Calculated properties

When LuOCl (R-3m) is calculated with HSE06+D3, the unit-cell volume (hexagonal axes) is 320.2 Å³ and the number of formula units Z is 6.